According to r2SCAN+U and HSE06, monoclinic Mo2TaO8 (Cm, no. 8) has a single-crystal elastic constant C11 of 145 GPa, a single-crystal elastic constant C12 of 42.4 GPa, a single-crystal elastic constant C13 of 30.5 GPa, a single-crystal elastic constant C22 of 115 GPa, a single-crystal elastic constant C23 of 9.8 GPa and a single-crystal elastic constant C33 of 28.0 GPa.

At the r2SCAN level, trigonal MnNiSe2 (P-3m1, no. 164) shows a single-crystal elastic constant C11 of 136 GPa, a single-crystal elastic constant C12 of 57.7 GPa, a single-crystal elastic constant C13 of 52.4 GPa, a single-crystal elastic constant C33 of 135 GPa, a single-crystal elastic constant C44 of 35.1 GPa and a single-crystal elastic constant C14 of 0.0 GPa.

According to r2SCAN, Rh5PtGa6 (Immm) has a single-crystal elastic constant C44 of 76.0 GPa, a single-crystal elastic constant C55 of 121 GPa and a single-crystal elastic constant C66 of 73.4 GPa.

At the r2SCAN level, tetragonal ScBaGe (P4/nmm, no. 129) shows a single-crystal elastic constant C11 of 82.3 GPa, a single-crystal elastic constant C12 of 6.1 GPa, a single-crystal elastic constant C13 of 30.6 GPa, a single-crystal elastic constant C33 of 46.9 GPa, a single-crystal elastic constant C44 of 13.5 GPa and a single-crystal elastic constant C66 of 27.4 GPa.

According to r2SCAN, tetragonal RuV2 (I4/mmm, no. 139) has a single-crystal elastic constant C11 of 436 GPa, a single-crystal elastic constant C12 of 176 GPa, a single-crystal elastic constant C13 of 151 GPa, a single-crystal elastic constant C33 of 447 GPa, a single-crystal elastic constant C44 of 104 GPa and a single-crystal elastic constant C66 of 88.8 GPa.

At the r2SCAN level, monoclinic Al3CuY2 (Cm, no. 8) shows a single-crystal elastic constant C44 of 67.9 GPa, a single-crystal elastic constant C55 of 42.9 GPa, a single-crystal elastic constant C66 of 67.2 GPa, a single-crystal elastic constant C15 of -1.7 GPa, a single-crystal elastic constant C25 of 7.6 GPa and a single-crystal elastic constant C35 of 1.1 GPa.

At the r2SCAN level, hexagonal ordered Ti2In0.5Al0.5C (P-6m2, no. 187) shows a single-crystal elastic constant C11 of 316 GPa, a single-crystal elastic constant C12 of 68.2 GPa, a single-crystal elastic constant C13 of 59.7 GPa, a single-crystal elastic constant C33 of 279 GPa and a single-crystal elastic constant C44 of 105 GPa.

At the r2SCAN level, tetragonal Pd3MgCa2Sb4 (P-4m2, no. 115) shows a single-crystal elastic constant C11 of 90.0 GPa, a single-crystal elastic constant C12 of 64.6 GPa, a single-crystal elastic constant C13 of 63.1 GPa, a single-crystal elastic constant C33 of 129 GPa, a single-crystal elastic constant C44 of 18.2 GPa and a single-crystal elastic constant C66 of 27.2 GPa.